Computed values

r2SCAN gives Sc2Ni2Zn3 in C2/m a plasma frequency of 4.19 eV, a rms Fermi velocity of 4.47 ×10⁵ m/s, a resistivity times mean free path of 13.4 ×10⁻¹⁶ Ω m², a lowest plasma frequency of 3.35 eV, a highest plasma frequency of 5.03 eV and a resistivity times mean free path along best axis of 9.84 ×10⁻¹⁶ Ω m².
r2SCAN predicts that Sr$_2$PdGa$_7$ in P$\bar{4}$m2 has a plasma frequency of 4.88 eV, a rms Fermi velocity of 7.94 ×10⁵ m/s, a resistivity times mean free path of 17.3 ×10⁻¹⁶ Ω m², a lowest plasma frequency of 3.41 eV, a highest plasma frequency of 5.46 eV and a resistivity times mean free path along best axis of 14.0 ×10⁻¹⁶ Ω m².
r2SCAN predicts that TaCr in P6$_3$/mmc has a plasma frequency of 2.41 eV, a rms Fermi velocity of 2.37 ×10⁵ m/s, a resistivity times mean free path of 21.5 ×10⁻¹⁶ Ω m², a lowest plasma frequency of 2.32 eV, a highest plasma frequency of 2.46 eV and a resistivity times mean free path along best axis of 21.5 ×10⁻¹⁶ Ω m².
r2SCAN predicts that LaMg$_8$Cu$_4$ in I4/mmm has a plasma frequency of 4.13 eV, a rms Fermi velocity of 4.80 ×10⁵ m/s, a resistivity times mean free path of 15.2 ×10⁻¹⁶ Ω m², a lowest plasma frequency of 4.01 eV, a highest plasma frequency of 4.34 eV and a resistivity times mean free path along best axis of 15.2 ×10⁻¹⁶ Ω m².
r2SCAN predicts that Mg$_5$Ag$_6$Sn in Cmmm has a plasma frequency of 6.14 eV, a rms Fermi velocity of 11.1 ×10⁵ m/s, a resistivity times mean free path of 15.0 ×10⁻¹⁶ Ω m², a lowest plasma frequency of 5.53 eV, a highest plasma frequency of 6.81 eV and a resistivity times mean free path along best axis of 12.1 ×10⁻¹⁶ Ω m².
r2SCAN predicts that GdAuZn$_2$ in Cmcm has a plasma frequency of 4.27 eV, a rms Fermi velocity of 4.58 ×10⁵ m/s, a resistivity times mean free path of 13.7 ×10⁻¹⁶ Ω m², a lowest plasma frequency of 4.04 eV, a highest plasma frequency of 4.40 eV and a resistivity times mean free path along best axis of 13.1 ×10⁻¹⁶ Ω m².
r2SCAN gives Zr$_3$RhIr$_2$Ga$_3$ in P$\bar{6}$2m a plasma frequency of 3.46 eV, a rms Fermi velocity of 4.11 ×10⁵ m/s, a resistivity times mean free path of 18.7 ×10⁻¹⁶ Ω m², a lowest plasma frequency of 2.34 eV, a highest plasma frequency of 5.00 eV and a resistivity times mean free path along best axis of 10.5 ×10⁻¹⁶ Ω m².
r2SCAN gives CoRh3Pt12 in P4/mmm a plasma frequency of 5.72 eV, a rms Fermi velocity of 3.85 ×10⁵ m/s, a resistivity times mean free path of 6.80 ×10⁻¹⁶ Ω m², a lowest plasma frequency of 4.79 eV, a highest plasma frequency of 6.13 eV and a resistivity times mean free path along best axis of 6.00 ×10⁻¹⁶ Ω m².
r2SCAN+U gives Ba$_2$Zn$_2$Ga$_2$Cr$_7$Sn$_2$O$_{22}$ in P$\bar{3}$m1 a plasma frequency of 0.42 eV, a rms Fermi velocity of 0.50 ×10⁵ m/s, a resistivity times mean free path of 169 ×10⁻¹⁶ Ω m², a lowest plasma frequency of 0.13 eV, a highest plasma frequency of 0.51 eV and a resistivity times mean free path along best axis of 117 ×10⁻¹⁶ Ω m².
r2SCAN gives Hf$_2$ZrZn in P4/mmm a plasma frequency of 4.23 eV, a rms Fermi velocity of 3.92 ×10⁵ m/s, a resistivity times mean free path of 11.4 ×10⁻¹⁶ Ω m², a lowest plasma frequency of 2.85 eV, a highest plasma frequency of 4.77 eV and a resistivity times mean free path along best axis of 9.18 ×10⁻¹⁶ Ω m².
r2SCAN gives CuTaTe2 in P21/m a plasma frequency of 2.11 eV, a rms Fermi velocity of 3.54 ×10⁵ m/s, a resistivity times mean free path of 40.8 ×10⁻¹⁶ Ω m², a lowest plasma frequency of 1.50 eV, a highest plasma frequency of 2.54 eV and a resistivity times mean free path along best axis of 28.1 ×10⁻¹⁶ Ω m².
r2SCAN gives WRu$_3$ in P6$_3$/mmc a plasma frequency of 5.35 eV, a rms Fermi velocity of 3.92 ×10⁵ m/s, a resistivity times mean free path of 7.34 ×10⁻¹⁶ Ω m², a lowest plasma frequency of 4.73 eV, a highest plasma frequency of 6.41 eV and a resistivity times mean free path along best axis of 4.96 ×10⁻¹⁶ Ω m².
r2SCAN+rVV10 gives CoZnSb$_6$ in C2/m a plasma frequency of 2.61 eV, a rms Fermi velocity of 4.25 ×10⁵ m/s, a resistivity times mean free path of 33.0 ×10⁻¹⁶ Ω m², a lowest plasma frequency of 1.97 eV, a highest plasma frequency of 3.21 eV and a resistivity times mean free path along best axis of 22.5 ×10⁻¹⁶ Ω m².
r2SCAN gives YZr$_4$N$_4$ in I4/m a plasma frequency of 4.07 eV, a rms Fermi velocity of 5.23 ×10⁵ m/s, a resistivity times mean free path of 16.9 ×10⁻¹⁶ Ω m², a lowest plasma frequency of 3.63 eV, a highest plasma frequency of 4.84 eV and a resistivity times mean free path along best axis of 13.9 ×10⁻¹⁶ Ω m².
r2SCAN+rVV10 gives Ag2GaSnSe4 in I-4 a plasma frequency of 1.59 eV, a rms Fermi velocity of 2.17 ×10⁵ m/s, a resistivity times mean free path of 46.7 ×10⁻¹⁶ Ω m², a lowest plasma frequency of 1.15 eV, a highest plasma frequency of 1.77 eV and a resistivity times mean free path along best axis of 38.8 ×10⁻¹⁶ Ω m².
r2SCAN predicts that Ba$_2$AgGe$_3$ in Fddd has a plasma frequency of 0.20 eV, a rms Fermi velocity of 1.27 ×10⁵ m/s, a lowest plasma frequency of 0.15 eV and a highest plasma frequency of 0.23 eV.
r2SCAN predicts that YbSn in P4/mmm has a plasma frequency of 4.72 eV, a rms Fermi velocity of 6.06 ×10⁵ m/s, a resistivity times mean free path of 14.1 ×10⁻¹⁶ Ω m², a lowest plasma frequency of 3.10 eV, a highest plasma frequency of 5.35 eV and a resistivity times mean free path along best axis of 11.4 ×10⁻¹⁶ Ω m².
r2SCAN predicts that rutile-type ruthenium dioxide has a plasma frequency of 2.77 eV, a rms Fermi velocity of 2.85 ×10⁵ m/s, a resistivity times mean free path of 19.3 ×10⁻¹⁶ Ω m², a lowest plasma frequency of 2.71 eV, a highest plasma frequency of 2.91 eV and a resistivity times mean free path along best axis of 17.2 ×10⁻¹⁶ Ω m². Measurements on it find a plasma energy of 5.22 eV (Drude term of Drude-Lorentz fit, bulk).
r2SCAN gives Sr$_2$Au$_6$GaSi in R$\bar{3}$m a plasma frequency of 4.58 eV, a rms Fermi velocity of 7.56 ×10⁵ m/s, a resistivity times mean free path of 18.6 ×10⁻¹⁶ Ω m², a lowest plasma frequency of 3.69 eV, a highest plasma frequency of 4.96 eV and a resistivity times mean free path along best axis of 16.3 ×10⁻¹⁶ Ω m².
r2SCAN predicts that Mg$_4$TiPt$_5$ in P4/mmm has a plasma frequency of 5.32 eV, a rms Fermi velocity of 6.63 ×10⁵ m/s, a resistivity times mean free path of 13.0 ×10⁻¹⁶ Ω m², a lowest plasma frequency of 4.99 eV, a highest plasma frequency of 5.91 eV and a resistivity times mean free path along best axis of 10.9 ×10⁻¹⁶ Ω m².
r2SCAN predicts that Sr$_8$PtAgAu$_2$ in P2/m has a plasma frequency of 2.69 eV, a rms Fermi velocity of 4.86 ×10⁵ m/s, a resistivity times mean free path of 34.5 ×10⁻¹⁶ Ω m², a lowest plasma frequency of 2.35 eV, a highest plasma frequency of 2.88 eV and a resistivity times mean free path along best axis of 30.1 ×10⁻¹⁶ Ω m².
r2SCAN gives TiZn$_2$Sn in P4/mmm a plasma frequency of 4.82 eV, a rms Fermi velocity of 7.02 ×10⁵ m/s, a resistivity times mean free path of 16.0 ×10⁻¹⁶ Ω m², a lowest plasma frequency of 4.67 eV, a highest plasma frequency of 4.90 eV and a resistivity times mean free path along best axis of 15.8 ×10⁻¹⁶ Ω m².
r2SCAN gives Ti$_2$V$_3$Mo$_4$ in P$\bar{3}$m1 a plasma frequency of 4.51 eV, a rms Fermi velocity of 3.32 ×10⁵ m/s, a resistivity times mean free path of 9.04 ×10⁻¹⁶ Ω m², a lowest plasma frequency of 4.46 eV, a highest plasma frequency of 4.59 eV and a resistivity times mean free path along best axis of 8.87 ×10⁻¹⁶ Ω m².
r2SCAN gives ScTiIr in P$\bar{6}$2m a plasma frequency of 2.38 eV, a rms Fermi velocity of 1.75 ×10⁵ m/s, a resistivity times mean free path of 17.8 ×10⁻¹⁶ Ω m², a lowest plasma frequency of 1.89 eV, a highest plasma frequency of 3.14 eV and a resistivity times mean free path along best axis of 11.5 ×10⁻¹⁶ Ω m².